vanadium monoxide [Cm] | r²SCAN+U | volume of the conventional unit cell 763.0 Å³ | number of formula units Z 38
fcc rhenium | PET-OMAD-S (machine-learned potential) | volume of the unit cell (4 atoms) 58.43 Å³
Y2SO6 [I-42m] | revTPSS | unit cell volume (Z = 2) 230.0 Å³
Sr2AuZn [Amm2] | LDA | unit cell volume 218.0 Å³ | number of atoms in the cell 8
SbAlPAs [Cm] | PET-OMat-S+D3(BJ) (machine-learned potential) | volume of the unit cell 375.5 Å³ | number of formula units Z 4 | volume per atom 23.47 Å³
Ir2SnB2 [I4/mmm] | r²SCAN | conventional cell volume (10 atoms) 129.6 Å³ | volume per atom 12.96 Å³
ThRhAl [P-62m] | r²SCAN | cell volume V 184.7 Å³ | number of atoms in the cell 9
Ga2AlSb3 [Imm2] | PBE | unit cell volume (12 atoms) 361.0 Å³
cadmium polonide [F-43m] | r²SCAN+rVV10 | cell volume 301.6 Å³ | number of atoms in the cell 8
NaLuNi2F8 [I422] | PBE+U | conventional cell volume 293.5 Å³ | number of atoms in the cell 24 | volume per atom 12.23 Å³
ordered Rb0.5K0.5Te [P-62m] | r²SCAN+rVV10 | unit cell volume (12 atoms) 532.4 Å³
WMoPt2Al4 [Pmmm] | r²SCAN+SOC | cell volume V 118.8 Å³ | number of formula units Z 1